Simulation summary

CsKSeS (P3m1) by WC → unit-cell volume 146.6 Å³, number of atoms in the cell 4
Sb2Se3 (Pnma) by PBE+D3(BJ) → unit-cell volume 528.5 Å³, number of atoms in the cell 20
In4GaSb5 (R3m) by DFT (PBE) → unit-cell volume (hexagonal axes, 30 atoms) 1057 Å³, volume per atom 35.22 Å³
WMoN2 (P3m1) by PET-OMAD-S (machine-learned potential) → unit-cell volume (16 atoms) 158.9 Å³
KY4Ge5 (Cmcm) by DFT (PBEsol) → unit-cell volume (Z = 4) 942.8 Å³
NaLi2Sc4Mo5Co2 (P4/mmm) by DFT (r2SCAN) → unit-cell volume (Z = 1) 263.5 Å³
VTaMnGe (F-43m) by DFT (r2SCAN) (remark: doubtful: a missing or small moment may come from starting with too little spin, or none) → unit-cell volume (16 atoms) 222.4 Å³, volume per atom 13.90 Å³
Ta2CuAl (P4/mmm) by DFT (PBEsol) → unit-cell volume (Z = 1) 61.80 Å³, volume per atom 15.45 Å³
SrAgAs (P63/mmc) by DFT (PBEsol) → unit-cell volume 144.4 Å³, number of atoms in the cell 6
cubic Laves phase ZrMo2 by r2SCAN-L → unit-cell volume (24 atoms) 440.2 Å³
BaHfSe3 (C2221) by r2SCAN+rVV10 → unit-cell volume 559.6 Å³, number of atoms in the cell 20, volume per atom 27.98 Å³
Pt2CuIn (Fm-3m) by PET-MAD-S 1.6 (machine-learned potential) → unit-cell volume 245.9 Å³, number of formula units Z 4, volume per atom 15.37 Å³
BaLaScHfO6 (R3) by r2SCAN+D3(BJ) → unit-cell volume (hexagonal axes, Z = 3) 450.9 Å³
AsAlNSb (R3m) by DFT (r2SCAN) → unit-cell volume (hexagonal axes) 246.6 Å³, number of atoms in the cell 12
Gd3SiO5N (Cmc21) by DFT (r2SCAN) → unit-cell volume (40 atoms) 542.8 Å³
Sr2Fe2OS2H2 (I4/mmm) by DFT (r2SCAN) → unit-cell volume (Z = 2) 287.1 Å³
Fe2SSe (P21/m) by DFT (PBE) → unit-cell volume 122.9 Å³, number of atoms in the cell 8
CoRuAl2 (P4/mmm) by PET-OMat-S (machine-learned potential) → unit-cell volume (4 atoms) 50.62 Å³
HgNbS2 (P-6m2) by r2SCAN+rVV10 → unit-cell volume (4 atoms) 84.68 Å³
Pb4Hg4Se7S (P3m1) by DFT (r2SCAN) → unit-cell volume 475.7 Å³, number of formula units Z 1
FrAu3S2 (P-3m1) by DFT (PBEsol) → unit-cell volume (Z = 1) 175.4 Å³
Si7C (R3) by DFT (r2SCAN) → unit-cell volume (hexagonal axes, Z = 3) 380.6 Å³
Cd2SnSeS3 (P1) by PET-OMAD-S (machine-learned potential) → unit-cell volume 178.7 Å³, number of atoms in the cell 7
WTaTe4 (R3m) by r2SCAN+rVV10 → unit-cell volume (hexagonal axes, 18 atoms) 477.5 Å³
Ti2Ir3Ni2Al3 (P4mm) by PET-OMat-S (machine-learned potential) → unit-cell volume (10 atoms) 136.5 Å³
IrAlO4 (Cmmm) by OFR2 → unit-cell volume 118.8 Å³, number of atoms in the cell 12
CoGaS3 (P-3m1) by r2SCAN+rVV10 → unit-cell volume 176.5 Å³, number of formula units Z 2
V5Co (P4/mmm) by r2SCAN+rVV10 → unit-cell volume (Z = 1) 75.20 Å³
TaVS6 (Pm) by DFT (r2SCAN) → unit-cell volume 149.0 Å³, number of formula units Z 1, volume per atom 18.62 Å³
YTi2Co2 (Fmmm) by DFT (PBEsol) → unit-cell volume 326.3 Å³, number of atoms in the cell 20, volume per atom 16.31 Å³
Li3Cu (Pm-3m) by DFT (r2SCAN) → unit-cell volume 60.64 Å³, number of atoms in the cell 4
NaMnCl3 (R-3) by SevenNet-l3i5 (machine-learned potential) → unit-cell volume (hexagonal axes) 719.4 Å³, number of formula units Z 6